Simulation summary

## V3W2B4C3 (P-6m2)
DFT-r2SCAN results
total magnetic moment: 0.00 μB/formula unit

## sodium iron gold oxide (Na4FeAu3O8) (C2/m, monoclinic)
r²SCAN+U results
magnetic moment: 0.00 μB per formula unit